Simulation summary

HSE06 gives a random alloy of ScNb0.5Ta0.5O4 (space group P2/c) a gaps to the conduction edge at other points (zone-boundary point k = (0.5, 0, 0)) of 5.63 eV and a gaps to the conduction edge at other points (near k = (0.49, 0.31, 0.03)) of 5.64 eV.